- CoPt9Ga2 (space group P4/mmm, No. 123): r2SCAN size of the spin moment per cobalt atom with spin-orbit interaction included 2.40 Bohr magnetons, net spin moment with SOC 3.42 μB per formula unit
- YbAs (space group Fm-3m): r2SCAN formation energy from the elements -1.40 eV/atom; vs observed: formation enthalpy = -61.8 kcal/mol (NaCl structure)
- Hf2S (space group P63/mmc), +1.5% biaxial strain in the (0001) plane, other dimensions held: rev-vdW-DF2 theoretical band-gap energy 0.00 eV
- CaAg3Al2 (space group P6/mmm): r2SCAN electronic density of states at the Fermi level N(E_F) 0.35 per eV per atom
- LiBeN (space group P21/c, No. 14), Co substitutional on Li (CoLi): r²SCAN with HSE06 band edges charge-state transition level (2+/+) referenced to the VBM 0.48 eV, charge-state transition level (2+/+) under the CBM 3.42 eV, charge-state transition level (+/0) referenced to the VBM 2.09 eV, charge-state transition level (+/0) under the CBM 1.81 eV, charge-state transition level (0/-) referenced to the VBM 3.69 eV, charge-state transition level (0/-) under the CBM 0.21 eV
- NaGeSbO5 (space group C2/c, No. 15), at 300 K: r2SCAN κ_L 3.8 W m-1 K-1, κ_lat without phonon-isotope scattering 3.8 W m-1 K-1, polycrystalline lattice thermal conductivity (100 nm grain size) 2.8 W m-1 K-1, phonon thermal diffusivity 1.5 mm²/s, volumetric specific heat at constant volume 2.48 MJ/(m³ K), heat-capacity-weighted phonon–phonon linewidth in per cent of frequency 3.6
- Na3GaB4O9 (space group P21/m, No. 11): r²SCAN shifted to the HSE06 gap absorption threshold for vertical transitions at α = 1 μm⁻¹ 6.87 eV, theoretical optical absorption onset relative to E_g 0.50 eV, absorption threshold for vertical transitions at α = 10 μm⁻¹ 7.67 eV, α_direct at λ = 589 nm 0.00 per μm, photovoltaic efficiency limit of a 0.5 μm film from direct optical transitions 0.0 %
- Sc2MgHf2 (space group R-3m): r2SCAN V/N 23.4 Å³ per atom
- Nb6InSn (space group Pm-3): r2SCAN bare conduction-electron plasma energy E_p 3.70 eV, lowest plasmon energy 19.56 eV, −Re(ε)/Im(ε) at a wavelength of 633 nm 0.08, opaque-surface solar absorptance α_sol 39 %, luminous transmittance of a 10 nm thick film 19 %, average interband ε₂ between 800 and 2500 nm 42
- Mn2CoAl3 (space group P4/mmm, No. 123): r2SCAN incompressibility 101 GPa
- C13H16BNO2 (space group C2/c, No. 15): r²SCAN+rVV10 effective mass m_n* for electrons 8° away from the c axis 2.5 m_0, electron effective mass along the b axis 3.0 m_0, electron effective mass at 8° from the normal to the bc plane 7.4 m_0
- Ra3Os2O9 (space group R-3m, No. 166): HSE06 maximum absolute local magnetic moment on Os (atomic-sphere integration) 0.74 Bohr magnetons, maximum absolute local magnetic moment on O (atomic-sphere integration) 0.19 Bohr magnetons
- platinum impurity on the Ti site at the C49 TiSi2(010)/Si(001) interface, 1.69×10¹⁴ per cm²: HSE06 (remark: another sort of site lies lower; an idealized interface; the same calculation in r2SCAN failed its lab check) dopant-induced shift of the electron Schottky barrier 0.19 eV
- C21H19N3O4 (space group P1): r²SCAN+rVV10 shifted to the HSE06 gap refractive index (589 nm, 32° from c) 1.62, refractive index at 589 nm in a direction 32° from the a axis 1.86, refractive index at 589 nm in a direction 43° from the b axis 2.03
- Fe4Co2GaBi2 (space group Cmcm, No. 63): r2SCAN max. atomic moment 3.00 Bohr magnetons, magnetization 1.17 T, Fermi-level spin polarization magnitude 20 %
- YFeW2O8 (space group P-1, No. 2): r²SCAN+U E(VB) − E(VB−1) in the spin channel of the valence-band maximum 0.69 eV
- Sr3LaMn2W2O12 (space group P1): r2SCAN Néel temperature 112 K, mean-field critical temperature 190 K, Curie–Weiss temperature -56 K, magnon bandwidth 163 meV, highest magnon speed 6.0 km/s, slowest magnon speed 2.1 km/s
- 2H-WS2, Si substitutional on W (SiW), 1 in 8: vdW-DF3-opt1 substitutional energy 4.04 eV
- C2/m As2Te3(100) on Cmce FeSi2(010): r²SCAN+rVV10 interfacial work of separation 1.66 J m-2, shortest nearest-neighbour distance across the interface 2.22 angstrom, interfacial dipole energy -0.59 eV
- LiYPd2P2 (space group P-3m1, No. 164): r2SCAN CIELAB lightness L* 60, CIELAB a* (+ red, − green) 10, CIELAB b* 1, chroma (C*_ab) 10
- NiPt6Cu2 (space group Fmmm, No. 69): r2SCAN size of the spin moment per nickel atom with spin-orbit interaction included 1.05 Bohr magnetons
- chalcopyrite MgGeAs2(100)/hexagonal GaS(0001) stack: r²SCAN+rVV10 with HSE06 band edges E_v(MgGeAs2) - E_v(GaS) 1.54 eV, E_c(MgGeAs2) - E_c(GaS) 0.78 eV
- ScGaAl2O6 (space group C2/c, No. 15): r2SCAN electron DOS mass m_de 0.47 m_0, conduction band effective density of states N_c at 300 K 8.2e+18 per cm³, E_CB2 − E_CB1 0.52 eV, hole effective mass 2.6 m_0, density of states effective mass of holes 3.9 m_0, N_v at 300 K 1.9e+20 per cm³
- ScTi5N4(001) (space group C2/m, No. 12), top layer Ti, then Ti and N: r2SCAN work function 3.79 eV